crystal	space group	theory	result
Ni3VS4	P-43m	DFT-r2SCAN	asymmetry parameter η of the S EFG tensor 0.00; absolute value of eQV_zz/h at the sulfur nucleus 9.27 MHz; highest-frequency S NQR line 4.63 MHz
ZnSc2S4	Fd-3m	DFT-r2SCAN	asymmetry parameter η of the S EFG tensor 0.00; absolute value of eQV_zz/h at the sulfur nucleus 9.22 MHz; highest-frequency S NQR line 4.61 MHz
rhombohedral Ti2NbN	#166	DFT-r2SCAN	asymmetry parameter η of the N EFG tensor 0.00; absolute value of eQV_zz/h at the nitrogen nucleus 0.077 MHz; highest-frequency N NQR line 0.057 MHz
cubic KNa4Ag3F12	#204	DFT-r2SCAN	asymmetry parameter η of the Ag EFG tensor 0.33; principal component of the electric field gradient at the fluorine site 13.8 ×10²¹ V/m²; asymmetry parameter η of the F EFG tensor 0.05
monoclinic CH2HgN5	#14	r²SCAN+rVV10	asymmetry parameter η of the C EFG tensor 0.33
rhombohedral RhPd6Pt12	#148	DFT-r2SCAN	asymmetry parameter η of the Rh EFG tensor 0.00; principal component of the electric field gradient at the palladium site 1.29 ×10²¹ V/m²; asymmetry parameter η of the Pd EFG tensor 0.47; absolute value of eQV_zz/h at the palladium nucleus 20.6 MHz; highest-frequency Pd NQR line 5.93 MHz